DFT results

crystal; symmetry; theory; result
HfNbMo2 intermetallic; #123; HSE06; "unit-cell volume 69.00 Å³; number of atoms in the cell 4"
ZrSi2O6; #5; RPBE; unit-cell volume (18 atoms) 294.8 Å³
Y4RuNi; I422; LDA; "unit-cell volume 267.7 Å³; number of atoms in the cell 12; volume per atom 22.31 Å³"
Ti2NiZn5; I4/mmm; PBEsol; unit-cell volume (Z = 2) 217.8 Å³
CaMg2As2 (calcium magnesium arsenide); #164; r²SCAN; unit-cell volume (5 atoms) 116.4 Å³
Pd3AgBi intermetallic; #11; r²SCAN; unit-cell volume (10 atoms) 173.2 Å³
full-Heusler Ru2TiSn; -; B3LYP; "unit-cell volume 250.2 Å³; number of formula units Z 4; volume per atom 15.64 Å³"
Zn3Cd5S8 (zinc cadmium sulfide); #6; HSE06; "unit-cell volume 372.9 Å³; number of atoms in the cell 16; volume per atom 23.30 Å³"
Tc2FeP4 (technetium iron phosphide); #12; r²SCAN; unit-cell volume (Z = 2) 189.8 Å³
Ba4Mg3Cd intermetallic; #123; PBEsol; unit-cell volume (8 atoms) 305.9 Å³
FeB-type TiB; -; rVV10; unit-cell volume (Z = 4) 85.55 Å³
NaCoO2; R3m; MACE-MPA-0 (machine-learned potential); unit-cell volume (hexagonal axes, 12 atoms) 121.7 Å³
ScGe2TaO6; #38; TPSS; unit-cell volume (20 atoms) 267.6 Å³
Be3P2 (beryllium phosphide); #164; r²SCAN; unit-cell volume (Z = 2) 133.7 Å³
Ni; #139; PBEsol; "unit-cell volume (2 atoms) 20.78 Å³; volume per atom 10.39 Å³"
La3Te4 (lanthanum telluride); #220; r2SCAN+D4; "unit-cell volume 905.5 Å³; number of atoms in the cell 28; volume per atom 32.34 Å³"